DFT results

We ran r2SCAN+rVV10 on Cl<sub>6</sub>CuPb<sub>2</sub> (P2<sub>1</sub>/c, monoclinic) and found that its unit-cell volume is 441.2 Å³ and its number of atoms in the cell is 18.
When Sc2NiGa (P4/mmm) is calculated with GGA-PBEsol, the unit-cell volume (Z = 1) is 66.84 Å³.
When CsCl-type CdSc is calculated with GGA-PBE, the unit-cell volume is 44.46 Å³ and the number of formula units Z is 1.
When Hg<sub>2</sub>MgS<sub>5</sub>Zn<sub>2</sub> (Imm2, orthorhombic) is calculated with r²SCAN, the unit-cell volume is 452.4 Å³, the number of formula units Z is 2 and the volume per atom is 22.62 Å³.
When ordered GeS<sub>0.5</sub>Se<sub>1.5</sub> (Pm, monoclinic) is calculated with rev-vdW-DF2, the unit-cell volume (6 atoms) is 132.8 Å³.
We ran r2SCAN+rVV10 on BaPdP2O7 (C2/m) and found that its unit-cell volume is 642.4 Å³ and its number of atoms in the cell is 44.
When Cs2SrCdI6 (P21/c) is calculated with r2SCAN+rVV10, the unit-cell volume (40 atoms) is 1720 Å³.
When MgTe<sub>3</sub>Zn<sub>2</sub> (Cc, monoclinic) is calculated with r2SCAN+rVV10, the unit-cell volume (Z = 4) is 715.7 Å³.